First-principles data

SnLa<sub>2</sub>O<sub>5</sub> (Pnma, No. 62) was studied in hybrid DFT (HSE06), where its cell volume V equals 521.0 Å³, its number of formula units Z equals 4 and its volume per atom equals 16.28 Å³.

Within MS2, IrScLiP (F-43m, No. 216) is found to have a unit cell volume (16 atoms) of 222.2 Å³.

Within DFT (PBE), ZrZn3 (P63/mmc) is found to have a conventional cell volume of 132.0 Å³ and a number of atoms in the cell of 8.

HfNa<sub>2</sub>Cs<sub>2</sub>Te<sub>4</sub> (C222, No. 21) was studied in hybrid DFT (HSE06), where its volume of the unit cell (Z = 2) equals 817.0 Å³ and its volume per atom equals 45.39 Å³.

Hg<sub>3</sub>MgS<sub>2</sub>Te<sub>2</sub> (Amm2, No. 38) was studied in PBEsol+D3(BJ), where its unit cell volume equals 452.4 Å³ and its number of atoms in the cell equals 16.

Within MACE-MPA-0 (machine-learned potential), CuCoRhW (F-43m, No. 216) is found to have a unit cell volume (16 atoms) of 212.6 Å³.

Within DFT (PBE), Zn5S4Se (R3m) is found to have a unit cell volume (hexagonal axes, 30 atoms) of 625.4 Å³ and a volume per atom of 20.85 Å³.

rock-salt YAs (Fm-3m, No. 225) was studied in DFT (PBEsol), where its unit cell volume equals 190.0 Å³, its number of formula units Z equals 4 and its volume per atom equals 23.75 Å³.